Crystal  Symmetry  Method  Result
γ-Fe2O6W  -  r2SCAN+U  conventional cell volume 381.2 Å³; number of atoms in the cell 36
Co2DySi2  I4/mmm  r2SCAN  conventional cell volume 143.6 Å³; number of formula units Z 2
AlNi15Sb4  P4/mmm  r2SCAN  conventional cell volume 244.8 Å³; number of formula units Z 1
Pb3Zr5  P63/mcm  r2SCAN+rVV10  conventional cell volume 373.6 Å³; number of formula units Z 2
H5NiTi4  P-4m2  r2SCAN  conventional cell volume 178.4 Å³; number of atoms in the cell 20
C4HfTi2W  Pmmm  optPBE-vdW  conventional cell volume (Z = 1) 87.37 Å³
LaH2F  P63mc  PBEsol  conventional cell volume 96.96 Å³; number of atoms in the cell 8; volume per atom 12.12 Å³
Ca2GaSi3  Pmm2  r2SCAN  conventional cell volume (Z = 1) 124.7 Å³